Calculated properties

compound & symmetry & theory & unit cell volume (hexagonal axes) [Å³] & number of atoms in the cell \\
\hline
Sc4Rh2CuGa & R-3m & r2SCAN meta-GGA & 413.3 & 24 \\